Simulation summary

| crystal | space group | case | method | remark | result |
|---|---|---|---|---|---|
| cobalt aluminum silicide Co<sub>2</sub>Al<sub>2</sub>Si | P-3m1 | (10-10)-oriented surface, CoAl-terminated, with CoAl beneath | r²SCAN | - | work function 4.46 eV |
| Sr3Ni4In4 | I-43m | - | r²SCAN | - | density of states at the Fermi level 0.57 per eV per atom |
| strontium platinum gold silicide Sr<sub>2</sub>Pt<sub>3</sub>AuSi<sub>4</sub> | P-4m2 | - | r²SCAN | - | worst-axis resistivity scaling figure of merit ρ<sub>0</sub> × λ 59.3 ×10⁻¹⁶ Ω m² |
| As<sub>4</sub>BeSi<sub>2</sub>Zn | I-4 | zinc monovacancy, in the growth that favours it most | r2SCAN with HSE06 band edges | further charges may be stable | defect formation energy with E<sub>F</sub> halfway between the VBM and CBM 1.36 eV |
| Ba3Pt2InO9 | P63/mmc | - | r²SCAN | - | mean atoms-in-molecules (AIM) basin volume for Ba 22.8 Å^3; mean atoms-in-molecules (AIM) basin volume for Pt 11.8 Å^3; mean atoms-in-molecules (AIM) basin volume for In 10.4 Å^3; mean atoms-in-molecules (AIM) basin volume for O 12.7 Å^3 |
| K3C6O2N8H | C2/c | - | r²SCAN | - | net magnetic moment μ 0.00 μ_B/atom |
| Sr3PtSn2 | Pnma | - | r²SCAN | - | plasma energy 2.19 eV; v<sub>F</sub>,rms 2.91 ×10⁵ m/s; ρλ 33.0 ×10⁻¹⁶ Ω m²; smallest principal plasma frequency 0.98 eV; ω<sub>p</sub>,max 3.42 eV; product of resistivity and electron mean free path along the most favourable axis 15.1 ×10⁻¹⁶ Ω m² |
| CoO<sub>24</sub>P<sub>6</sub>Ti<sub>4</sub> | R-3 | - | r2SCAN+U | - | vibrational free energy at 50 K 93 meV/atom; vibrational free energy at 100 K 92 meV/atom; vibrational free energy at 200 K 85 meV/atom; vibrational free energy at 298 K 73 meV/atom; vibrational free energy at 600 K 2 meV/atom; vibrational free energy at 1000 K -142 meV/atom |